Within r2SCAN, BiTiNbO6 [P1] is found to have a wavenumber of the highest-lying longitudinal polar phonon of 855 cm-1.

Within r2SCAN, FrLiCdO2 [C2/m] is found to have a principal component of the electric field gradient at the francium site of -17.1 ×10²¹ V/m², an electric field gradient asymmetry η at the francium nucleus of 0.78, a principal component of the electric field gradient at the lithium site of 0.12 ×10²¹ V/m², an electric field gradient asymmetry η at the lithium nucleus of 0.54, an abs(CQ) for Li of 0.116 MHz and a position of the highest-frequency peak in the lithium NQR spectrum of 0.061 MHz.

ScHf2Co4Si4 [Immm] was studied in r2SCAN, where its atomic volume equals 13.8 Å³ per atom.

Within r2SCAN, Mn2SbAs [P-6m2] is found to have an atomic volume of 19.6 Å³ per atom.

Within HSE06+SOC, the Al0.75In0.25N–Ga0.6875Al0.3125N heterointerface (substrate: GaN(0001)) is found to have a calculated energy gap of Al0.75In0.25N of 3.569 eV and a calculated energy gap of Ga0.6875Al0.3125N of 3.795 eV.

The (211) surface of Fe3Si [Pm-3n] was studied in r2SCAN, where its work function φ equals 4.28 eV.

EuCuSb [P6_3/mmc] was studied in r2SCAN, where its bulk elastic modulus equals 56 GPa.

Within r2SCAN, CaSc2TiO6 [R3] (at T = 300 K) is found to have a lattice thermal conductivity κL in the a direction of 7.5 W/m-K, a lattice thermal conductivity along [010] of 7.5 W/m-K and a κph ∥ c of 6.9 W/m-K.

Within PBEsol, Li2Sc2CO2 [R-3m] is found to have a bulk elastic modulus of 134 GPa.

C5H5Ag2Cl2NS [P21/c] was studied in HSE06, where its calculated Eg equals 2.76 eV.

LaBiAl2O6 [Imm2] was studied in r2SCAN, where its splitting of the top two valence bands equals 0.07 eV.

Rh5Pt12Ag [C2/m] was studied in r2SCAN, where its net magnetization equals 0.41 T and its P(EF) equals 4 %.